With DFT-r2SCAN, we obtain for La3AgZn (Cmcm, No. 63) an energy above hull of 19 meV/atom, a cohesive energy of 3.46 eV/atom, a states at Fermi level of 0.93 per eV per atom, an unenhanced Sommerfeld coefficient of 10.90 mJ/(mol K²) and a density of 6.65 g/cm³.

With DFT-r2SCAN, we obtain for HfZr2Cu4Si4 (Immm, No. 71) an energy above hull of 13 meV/atom, a cohesive energy of 5.31 eV/atom, a states at Fermi level of 0.43 per eV per atom, an unenhanced Sommerfeld coefficient of 11.2 mJ/(mol K²), a density of 7.45 g/cm³ and a formation energy with spin-orbit coupling of -0.584 eV/atom.